Calculated properties

Compound  Space group  Case  Functional  Remark  Result
Fe7Ti5O18  P1  -  r2SCAN+U  -  bulk modulus 188 GPa
CdZnTe2(100) [P-4m2] [zincblende (110)] on top of HgCdTe2(100) [P-4m2] [zincblende (110)], fit 3  -  -  r2SCAN+rVV10  -  work of separation 0.78 J/m²; shortest distance across 2.64 Å; interface dipole 0.22 eV
lanthanum iron boride La3Fe8B6  Fmmm  -  DFT-r2SCAN  -  electrons per atom (filled shells, B 2p) 2.7; band centre from the Fermi level (filled shells, B 2p) -3.35 eV
4H-carborundum  -  boron-carbon pair (BSi–CSi)  DFT-HSE06  -  binding energy (positive if they attract) (B_Si(0) + C_Si(0) + h⁺ → B_Si–C_Si(+1)) 0.84 eV; binding energy (positive if they attract) (B_Si(0) + C_Si(0) → B_Si–C_Si(0)) 0.49 eV; binding energy (positive if they attract) (B_Si(-1) + C_Si(0) → B_Si–C_Si(-1)) -0.05 eV
C2 O2 Rb1  C2/m  -  DD-RSH-CAM  -  calculated band gap 6.32 eV
titanium rhodium germanide Ti2Rh5Ge  Pbam  -  DFT-r2SCAN  -  plasma frequency 2.63 eV; rms Fermi velocity 2.91 ×10⁵ m/s; resistivity times mean free path 22.0 ×10⁻¹⁶ Ω m²; lowest plasma frequency 1.97 eV; highest plasma frequency 3.17 eV; resistivity times mean free path along best axis 15.5 ×10⁻¹⁶ Ω m²
hafnium molybdenum nitride Hf3MoN6  P-62m  -  DFT-r2SCAN  -  magnetic moment 0.00 μB per atom
strontium copper silicide SrCu2Si  R-3m  (10-11) surface plane, top layer a half layer of Sr, then Cu  DFT-r2SCAN  -  tensile surface stress averaged over directions 0.0 N/m
NiSi on Cd2SeTe(001)  -  -  DFT-r2SCAN  -  interface energy 1.40 J/m²
Al1 Hg1 Sc1 Se2 Te2  C2  -  DFT-r2SCAN  -  calculated band gap 1.12 eV
Co-Au compound Co7Au  Fm-3m  -  BEEF-vdW  doubtful: the cell is unstable against strain in DFT  longitudinal speed of sound in a polycrystal 5.109 km/s; transverse speed of sound in a polycrystal 2.668 km/s; elastic Debye temperature 387.8 K
Ta-Pt compound TaPt  Pm-3m  -  MACE-MPA-0 (machine-learned potential)  doubtful: the cell is unstable against strain in DFT  elastic constant C11 127.8 GPa; elastic constant C12 240.1 GPa; elastic constant C44 61.22 GPa
Ag-Al compound Ag4Al3  Immm  neutral silver monovacancy (VAg) (next to 6 Ag and 6 Al), 35-atom cell  DFT-HSE06  -  density of states within about 0.4 eV of the Fermi level 0.249 states/eV per atom
Co-Rh-Pt compound CoRh2Pt6  C2/m  -  DFT-r2SCAN  -  mean Bader basin volume (Co) 10.1 Å³; mean Bader basin volume (Rh) 13.9 Å³; mean Bader basin volume (Pt) 15.7 Å³
Mg3TeO6 (magnesium orthotellurate)  R-3  -  DFT-r2SCAN  -  isochoric specific heat at 298 K 0.609 J/(g K)
barium scandium plutonium oxide Ba3Sc2PuO9  P-3m1  -  r2SCAN shifted to the HSE06 gap  -  calculated onset above band gap 0.31 eV; onset of direct absorption at 10 per μm 4.14 eV; direct absorption at 589 nm 0.00 per μm; efficiency of an ideal solar cell 0.5 μm thick by direct absorption 4.4 %
barium iron oxide Ba3FeO5  Pnma  -  r2SCAN+U  -  mean spins with what they induce (Fe) 4 μB
tungsten titanium oxide WTiO4  P2_1  -  DFT-r2SCAN  -  lattice constant a 4.876 Å; lattice constant b 4.764 Å; lattice constant c 5.253 Å
Mg-Rh-Ag compound Mg4Rh2Ag3  P-3m1  -  DFT-r2SCAN  -  field gradient Vzz (Rh) -3.27 ×10²¹ V/m²; field gradient's asymmetry (Rh) 0.00
MnCr2Se6  C2/m  -  r2SCAN+rVV10  metallic, and in good metals electrons carry most of the heat  bulk over shear modulus 2.22; longitudinal sound speed 3.58 km/s; transverse sound speed 1.90 km/s; mean sound speed 2.12 km/s; Debye temperature 231 K; minimum lattice thermal conductivity 0.55 W/(m K)
Rb2Zn(H2P2O7)2·2H2O  P-1  -  DFT-r2SCAN  -  shear modulus 12.5 GPa; Young's modulus 31.9 GPa; Poisson ratio 0.28; density 2.81 g/cm³; hydrostatic bulk modulus 22.4 GPa; universal anisotropy index 2.5
Pt-Ag-Zn compound Pt3AgZn2  P4/mmm  (100) surface plane, top layer a half layer of Pt, then AgZn2  DFT-r2SCAN  -  surface energy 1.61 J/m²
Br12 Rb4 Rh1 Sb1  P4/mmm  -  r2SCAN+rVV10  -  electrons per atom (filled shells, Rb 4p) 6.0; band centre from the Fermi level (filled shells, Rb 4p) -9.95 eV; electrons per atom (filled shells, Rh 4d) 7.8; band centre from the Fermi level (filled shells, Rh 4d) -1.94 eV; electrons per atom (filled shells, Sb 5s) 1.5; band centre from the Fermi level (filled shells, Sb 5s) -10.76 eV
HfZr2NiCu2In3  Amm2  -  DFT-r2SCAN  -  absorption of a small sphere in water (400 to 700 nm) 15 μm²/μm³; absorption of a small sphere in water (700 to 1350 nm) 4.9 μm²/μm³